C2/c Cu6Sn5(100) on I-43d Sc4C3(110) by r2SCAN+rVV10 with HSE06 band edges (remark: this method failed a lab check: a barrier's change between two metals on one substrate) -> electron barrier 1.03 eV, hole barrier -0.06 eV
ZrC (100) on a LaOF (001) substrate by r2SCAN+rVV10 with HSE06 band edges (remark: this method failed a lab check: a barrier's change between two metals on one substrate) -> electron barrier 2.77 eV, hole barrier 3.62 eV
Au(111) on YAlO3(001) (orthorhombic perovskite structure) by r2SCAN+rVV10 with HSE06 band edges -> electron barrier 4.22 eV
LaSe contact on SiGe (001) by r2SCAN with HSE06 band edges (remark: this method failed its lab check) -> electron barrier 1.00 eV, hole barrier 0.03 eV
Ta3S2 (010) on a BaSiN2 (010) substrate by r2SCAN+rVV10 with HSE06 band edges (remark: this method failed a lab check: a barrier's change between two metals on one substrate) -> electron barrier 3.71 eV, hole barrier 0.432 eV
IrO2 (110) on an orthorhombic perovskite BaTiO3 (100) substrate by r2SCAN+rVV10 with HSE06 band edges (remark: this method failed a lab check: a barrier's change between two metals on one substrate) -> electron barrier 1.40 eV, hole barrier 2.11 eV
amorphous Sc0.8Al0.2O1.5 on GaN by r2SCAN with hybrid band edges (remark: a learned potential made the glass; this method failed a lab check: barrier for electrons) -> electron barrier 1.942 eV
Mo(110) on Li3PO4(010) (lithiophosphate structure) by r2SCAN+rVV10 with HSE06 band edges -> electron barrier 3.73 eV
Fm-3m Au(100) on Fd-3m ZnGa2O4(100) by r2SCAN+rVV10 with HSE06 band edges (remark: this method failed a lab check: a barrier's change between two metals on one substrate) -> electron barrier 0.419 eV, hole barrier 4.00 eV
Fd-3m LaMg2(100) on P212121 BaGeO3(001) by r2SCAN+rVV10 with HSE06 band edges (remark: this method failed a lab check: a barrier's change between two metals on one substrate) -> electron barrier 0.26 eV, hole barrier 5.24 eV
Nb6C5 (11-1) on an AlInAs2 (100) [zincblende (110)] substrate by r2SCAN+rVV10 with HSE06 band edges (remark: this method failed a lab check: a barrier's change between two metals on one substrate) -> electron barrier 0.54 eV, hole barrier 0.86 eV
Hf0.6Be0.4O1.6 deposited on 4H-SiC by r2SCAN with hybrid band edges (remark: a learned potential made the glass; this method failed a lab check: barrier for electrons) -> electron barrier 0.969 eV
Sn-terminated CaSnO3 (010) with a Cu (111) overlayer by r2SCAN+rVV10 with HSE06 band edges -> electron barrier 1.35 eV
ZrSiO4 (101) with a Ni (111) overlayer by r2SCAN+rVV10 with HSE06 band edges -> electron barrier 3.02 eV
YAg (110) on a cubic C (110) substrate by r2SCAN+rVV10 with HSE06 band edges (remark: this method failed a lab check: a barrier's change between two metals on one substrate) -> electron barrier 4.19 eV, hole barrier 1.11 eV
TiN (100) on a hexagonal BN (0001) substrate by r2SCAN+rVV10 with HSE06 band edges (remark: this method failed a lab check: a barrier's change between two metals on one substrate) -> electron barrier 1.40 eV, hole barrier 4.12 eV
Zr (0001)/ML MoSe2 by r2SCAN+rVV10 with HSE06 band edges (remark: the sheet didn't stay whole; this method failed a lab check: a barrier's change between two contacts, against spectra) -> electron barrier 0.684 eV, hole barrier 1.12 eV
ZnO (11−20) with an Ir (001) overlayer by r2SCAN+rVV10 with HSE06 band edges -> electron barrier 0.535 eV [experiment: Ir on ZnO: Schottky barrier for electrons 0.64 eV ((000-1) face, low-defect crystal, remote oxygen plasma, air-exposed, ideality factor 1.36, I-V)]
AlF3 (01−12) with an Al (001) overlayer by r2SCAN+rVV10 with HSE06 band edges -> electron barrier 2.22 eV
NbAs (101) on an Y3Al5O12 (110) substrate by r2SCAN+rVV10 with HSE06 band edges (remark: this method failed a lab check: a barrier's change between two metals on one substrate) -> electron barrier 2.29 eV, hole barrier 3.96 eV
BaGe6 contact on InAs (001) by r2SCAN with HSE06 band edges (remark: this method failed its lab check) -> electron barrier -0.51 eV, hole barrier 0.75 eV
PtSi on Ga2AsSb(001) by r2SCAN with HSE06 band edges (remark: this method failed a lab check: a barrier's change between two contacts on one III–V crystal; this method failed a lab check: a barrier's change between two nitrides or other such compounds on Si or Ge) -> electron barrier 0.17 eV, hole barrier 0.24 eV
LuPd (110) on an AlN (10-10) substrate by r2SCAN+rVV10 with HSE06 band edges (remark: this method failed a lab check: a barrier's change between two metals on one substrate) -> electron barrier 2.58 eV, hole barrier 3.06 eV
CoB (001) on a MgF2 (110) substrate by r2SCAN+rVV10 with HSE06 band edges (remark: this method failed a lab check: a barrier's change between two metals on one substrate) -> electron barrier 3.17 eV, hole barrier 6.47 eV